Task: estimate the MACE-MPA-0 (machine-learned potential) result for In2Si2O7 in C2/m.
Answer: volume of the unit cell (Z = 2) 273.7 Å³ and volume per atom 12.44 Å³